Calculated properties

NaNbTeS in R3m, temperature: 300 by DFT (r2SCAN) => four-phonon contribution to the total scattering rate of heat-carrying phonons at 300 K (BTE, r2SCAN) 6 %, phonon mean free path at 50% cumulative lattice thermal conductivity at 300 K (BTE, r2SCAN) 33.5 nm